Simulation summary

- BaGa2SiS6 in P1: r2SCAN+SOC hole-band spin splitting 6 meV, spin splitting of the conduction band 0.00 meV
- orthorhombic ordered CuSb0.5As0.5 in Amm2: r2SCAN meta-GGA hyperbolic bandwidth 0.43 eV, mean interband ε″ (800–2500 nm) 30
- trigonal BaSb2O6(11-20) on a tetragonal InGaAs2(001) [zincblende (100)] substrate: r2SCAN+rVV10 work of interfacial separation 0.850 J/m^2, closest atomic contact across the interface 1.91 Å, potential step due to the interface dipole -0.322 eV
- tetragonal Mg2 Pd9 Ti1 in P4/mmm: r2SCAN meta-GGA Ti 3d projected DOS at the Fermi level (states/eV per Ti atom) 0.85, Pd 4d projected DOS at the Fermi level (states/eV per Pd atom) 0.82
- orthorhombic Fe2 Mn1 Si3 in Cmmm: HSE03 calculated band gap 0.00 eV
- orthorhombic K1 N2 Ta1 in Pbca: r2SCAN meta-GGA average volume per atom 18.1 Å³/atom
- Ba3Al2F12 in Pnnm, Ti on Al's site, in the growth that favours it most: r2SCAN with HSE06 band edges formation energy at the VBM for charge state +1 -4.20 eV, formation energy at the VBM for charge state -1 7.25 eV, formation energy at the VBM for charge state -2 16.17 eV, formation energy at the VBM for charge state -3 24.19 eV
- monoclinic C14H16N14Zn in C2/m: r2SCAN+rVV10 density ρ 1.57 g/cm^3
- SrTmCuSe3 in Cmcm: r2SCAN meta-GGA ⟨V_Bader⟩(Sr) 19.4 Å3, ⟨V_Bader⟩(Tm) 14.8 Å3, ⟨V_Bader⟩(Cu) 14.2 Å3, ⟨V_Bader⟩(Se) 31.8 Å3
- triclinic Co1 Fe2 Mg1 O24 P6 Ti3 in P1: r2SCAN+U mean Bader effective charge QB of Mg 1.80 e, mean Bader effective charge QB of Co 1.51 e, mean Bader effective charge QB of Fe 1.53 e, mean Bader effective charge QB of Ti 2.27 e, mean Bader effective charge QB of P 3.90 e, mean Bader effective charge QB of O -1.52 e
- monoclinic Ni3 S4 Si1 in C2: r2SCAN meta-GGA dNN(Si–S) 2.15 Å, dNN(Ni–S) 2.21 Å
- cubic Cl6 Ir1 Rb2 in Fm-3m: r2SCAN+rVV10 average volume per atom 25.9 Å³/atom